Computed values

Compound & Space group & Theory & Remark & Result \\
\hline
ferrous hydroxychloride & No. 12 & r2SCAN+U & - & total spin moment 0.00 μB/formula unit \\
PtMnLa$_2$O$_6$ & No. 14 & PBE+U & - & M$_{tot}$ 0.00 μB per formula unit \\
Ni$_6$PtCr & No. 69 & HISS & another spin order may be lower & net magnetic moment 8.39 μB/formula unit \\
FeCu$_2$Br$_4$ & No. 121 & BEEF-vdW & - & magnetic moment per formula unit 0.00 μB \\
Al$_3$RuFe$_2$ & No. 123 & rev-vdW-DF2 & other calculations of this phase find no net moment & net magnetic moment 1.48 μB/formula unit \\
TiLiRb$_2$Cl$_6$ & No. 164 & PBEsol+SOC & another spin order may be lower & net magnetic moment 1.00 μB per formula unit \\
Cu$_3$Ni$_2$La$_3$ & No. 189 & r2SCAN meta-GGA & - & total magnetic moment per formula unit 0.00 μB \\
VTaSe$_5$ & No. 107 & GGA-PBE & - & total magnetic moment 0.42 μB per formula unit \\
Al$_{10}$BeZn$_6$GeO$_{24}$ & No. 5 & r2SCAN meta-GGA & - & total magnetic moment per formula unit 0.00 μB \\
Pb$_5$Sb$_8$S$_{17}$ & No. 15 & r2SCAN+rVV10 & - & net moment 0.00 μB/formula unit \\
GeIr2S3 & P21 & r2SCAN+rVV10 & - & net moment per formula unit 0.00 μB \\
Cs2CdGe4 & Imm2 & r2SCAN+rVV10 & - & total magnetic moment 0.00 μB/formula unit \\